Computed values

Q: What does r2SCAN meta-GGA give for melt-quenched amorphous Si0.6Sr0.4OxNy (N/(N+O) = 0.37) (remark: a learned potential made the glass)?
A: The formation energy is -2.371 eV/atom.

Task: estimate the r²SCAN+D3 result for melt-quenched amorphous Ga6Si14Te80 (remark: a learned potential made the glass).
Answer: formation energy 0.008 eV/atom

Task: estimate the r²SCAN+D3 result for amorphous Sb19Ge17Ga14S50 (remark: a learned potential made the glass).
Answer: formation energy -0.329 eV/atom

Q: What does r2SCAN meta-GGA give for melt-quenched amorphous Si0.87La0.13OxNy (N/(N+O) = 0.27) (remark: a learned potential made the glass)?
A: The formation energy is -2.431 eV/atom.

Q: What does r2SCAN meta-GGA give for melt-quenched amorphous Si0.81Sc0.11Y0.08O1.905 (remark: a learned potential made the glass)?
A: The formation energy is -3.041 eV/atom.

Q: What does r2SCAN meta-GGA give for amorphous Al61Si32Ti7 oxide (remark: a learned potential made the glass)?
A: The formation energy is -3.042 eV/atom.